According to r²SCAN, tetragonal As4AuCu3Sr2 [P-4m2] has a states at Fermi level with spin-orbit coupling of 0.37 per eV per atom.

According to r²SCAN, monoclinic CaNa3Pu2S6 [C2/m] has a states at Fermi level with spin-orbit coupling of 0.53 per eV per atom.

According to r2SCAN+rVV10, monoclinic Eu2NaTe3 [C2/c] has a states at Fermi level with spin-orbit coupling of 1.40 per eV per atom.

According to r²SCAN, tetragonal AuPt2Sc [I4/mmm] has a states at Fermi level with spin-orbit coupling of 0.34 per eV per atom.